First-principles data

At the v2-sregTM level, Cu2Ti2Co (space group P-3m1) (remark: another spin order may be lower) shows a total spin moment of 0.85 μB per formula unit.

At the DFT (r2SCAN) level, Sc4AsS2 (space group Cmcm) shows a total spin moment of 0.00 μB per formula unit.

According to rSCAN, VPtSi (space group F-43m) (remark: another spin order may be lower) has a total spin moment of 1.00 μB per formula unit.

At the DFT (r2SCAN) level, NaCaN (space group F-43m) shows a total spin moment of 0.00 μB per formula unit.